Simulation summary

compound & symmetry & system & method & remark & result \\
\hline
Rb2PuSi3O9 & P6_3/m & - & r2SCAN & - & E_above_hull 0.0 meV atom⁻¹; cohesion energy 5.94 eV per atom; mass density 4.50 g/cm³; formation energy per atom including spin-orbit coupling -3.003 eV per atom \\
LaAgOSe & P4/nmm & - & PBEsol+D3 & - & calculated VBM–CBM gap 1.37 eV \\
CaTm2S4 & Pnma & - & r2SCAN & - & Fröhlich α (electrons) 1.49; polaron binding energy E_pol (electron) 59 meV; electron polaron effective mass 0.63 m_0; Frohlich coupling strength for holes 2.06; binding energy of the hole polaron 84 meV \\
ZnGaON & Pca2_1 & Ga vacancy & r2SCAN with HSE06 band edges & further charges may be stable & ε(+3/+1) − E_v 1.03 eV; E_c − ε(+3/+1) 1.64 eV; ε(+1/−1) − E_v 1.61 eV; E_c − ε(+1/−1) 1.07 eV; ε(−1/−2) − E_v 2.37 eV; E_c − ε(−1/−2) 0.31 eV \\
Pr3OsI3 & P2_1/m & - & r2SCAN+rVV10 & - & elastic stiffness constant C46 0.3 GPa \\
AgGaTe2 & P2_1/c & - & r2SCAN+rVV10 and r2SCAN & - & wavenumber of the most intense infrared band 221 cm^-1; I_IR of the strongest band 155 km/mol; ΣI_IR 465 km/mol; max. polar LO freq. 235 cm^-1 \\
MnSnSb2O8 & Cmmm & - & r2SCAN+U & - & logarithmic derivative of the magnetic moment with respect to volume 0.04; B 178 GPa \\
CaIn2P2 & P6_3/mmc & - & r2SCAN & - & E_above_hull 0.0 meV atom⁻¹; cohesion energy 3.51 eV per atom; mass density 4.44 g/cm³ \\
Ga2TeS2 & I4_1md & S-on-Te antisite defect & r2SCAN+rVV10 with HSE06 band edges & further charges may be stable & number of unpaired spins in charge state +1 1; number of unpaired spins in charge state 0 0.00 \\
Mg3Hf2ZrN6 & C2/m & - & r2SCAN & - & specific heat at constant volume at 298 K 0.376 J g⁻¹ K⁻¹ \\
alpha-quartz GeO2 & P3121 & (01-11) surface, ending in O over GeO & r2SCAN & - & E_SS − E_V (filled surface states) 2.22 eV; mean of the two principal surface stresses (tension positive) 1.2 N/m \\
Ta4ZrNbC2N4 & Cm & - & PBEsol & - & bulk modulus B 285 GPa \\
Ruddlesden–Popper Ba3Sn2O7 & - & - & Boltzmann equation in r2SCAN & - & coherence fraction κ_C/(κ_P + κ_C) at 300 K from r2SCAN BTE calculations 5.42 %; κ_L anisotropy (max/min) at 300 K from the r²SCAN phonon BTE 1.88; lattice thermal conductivity along the least conductive direction at 300 K (r2SCAN) 3.35 W/(m K); mean ratio of phonon line width to phonon frequency at 300 K (DFT-BTE, r2SCAN) 2.35 %; directionally averaged lattice thermal conductivity κ_L at 300 K from the r2SCAN phonon BTE 5.32 W/(m K) \\
WC-type RuB & - & - & r2SCAN & - & frequency of the highest phonon mode 718 cm^-1; arithmetic mean of the phonon frequencies 390 cm^-1; Debye temperature Θ_D based on the mean phonon frequency ⟨ω⟩ 748 K; largest gap in the phonon spectrum 114 cm^-1; energy of zero-point lattice vibrations 72.5 meV atom⁻¹; specific heat at constant volume at 298 K 0.329 J g⁻¹ K⁻¹ \\
C10H10CdCl4N2 & C2/c & - & r2SCAN+rVV10 & - & nearest-neighbour N–H distance 1.03 Å; nearest-neighbour H–C distance 1.08 Å; smallest carbon–carbon separation d_min 1.38 Å; nearest-neighbour H–Cl distance 2.40 Å; nearest-neighbour Cd–Cl distance 2.58 Å \\
MgBeTe2 & Pmn2_1 & valence-band holes & r2SCAN with spin–orbit coupling & - & S at carrier concentration 1e+18 cm⁻³ and T = 300 K 423 μV K⁻¹; S at carrier concentration 1e+19 cm⁻³ and T = 300 K 234 μV K⁻¹; S at carrier concentration 1e+20 cm⁻³ and T = 300 K 98 μV K⁻¹; S at carrier concentration 1e+21 cm⁻³ and T = 300 K 33 μV K⁻¹ \\
VFeAu & I4mm & - & r2SCAN with spin–orbit coupling & - & Au orbital magnetic moment (spin quantization axis along a) -0.009 μB \\
Na3OBr & Pm-3m & - & r2SCAN & - & r2SCAN band gap without spin-orbit coupling 2.61 eV \\
CaLaPtGa & Amm2 & - & r2SCAN & - & Ca 3d PDOS at E_F (states/eV/Ca atom) 0.42; La 5d PDOS at E_F (states/eV/La atom) 0.86; La 4f PDOS at E_F (states/eV/La atom) 0.12; Pt 5d PDOS at E_F (states/eV/Pt atom) 0.20; Ga 4s PDOS at E_F (states/eV/Ga atom) 0.024; Ga 4p PDOS at E_F (states/eV/Ga atom) 0.94 \\
Na2TlLaBr6 & R3 & - & r2SCAN+rVV10 & - & electron DOS effective mass 42 m_0; effective density of states in the conduction band at 300 K 6.9e+21 per cm³; ΔE to next CB 0.02 eV; m_h 4.1 m_0; density of states effective mass of holes 6.4 m_0; valence-band effective DOS at 300 K 4e+20 per cm³ \\
CsHPO3F & P-1 & - & r2SCAN & - & bulk modulus B 17 GPa \\
CsCaUCl6 & P-31c & - & HSE06 & - & magnitude of the largest U magnetic moment within atomic spheres 2.72 μB \\
La2Zn2Al4SiGe & Amm2 & - & optB86b-vdW & - & calculated VBM–CBM gap 0.00 eV \\
Ca2Cu2ZrS5 & C2/m & - & r2SCAN & - & ⟨V_Bader⟩(Ca) 13.6 Å3; ⟨V_Bader⟩(Cu) 12.7 Å3; ⟨V_Bader⟩(Zr) 12.4 Å3; ⟨V_Bader⟩(S) 25.8 Å3 \\
Ru2Rh & P6_3/mmc & - & PBEsol+DMFT & - & maximum PM-phase persistent d-shell moment 0.106 μB; maximum instantaneous local moment of a d shell 1.601 μB; quasiparticle mass renormalisation 1.194 \\
InAlS2 & Ima2 & (010) surface, 9.0 Å film & LDA & doubtful: it includes the strain energy of another functional's geometry & specific surface energy 0.33 J m⁻² \\
Rh2SnAs & P21/m & - & r2SCAN & - & ρλ product along the least favorable axis 56.8 ×10⁻¹⁶ Ω m² \\
HgZn3S2Se2 & Pm & +1% uniaxial strain along [100] & MACE-MPA-0 (machine-learned potential) & - & V/N 23.7 Å³/atom \\
Co2CrTe6 & R3 & - & r2SCAN & - & formation energy per atom -0.10 eV per atom \\
GdGaGe2O7 & P21/c & - & r2SCAN & - & O 2p orbital occupancy per atom 5.0; centre of gravity of the occupied O 2p states with respect to the top of the valence band -2.26 eV \\
Ti4Cr2Ge5 & Ibam & neutral Ti vacancy, Ti-rich chemical potentials, position 8j, (x, y, z) = (0.24, 0.44, 0) & r2SCAN & - & ΔE_f without atomic relaxation 2.48 eV; ΔM_net 0.0 μB \\
(001) Sr3SnS4 surface & I4/mmm & terminated by SrSnS2 over Sr2S2 and, on the other side, terminated by Sr2S2 over SrSnS2 & r2SCAN+rVV10 & - & E_SS − E_V (filled surface states) 0.25 eV; directionally averaged mean tensile surface stress f 0.7 N/m \\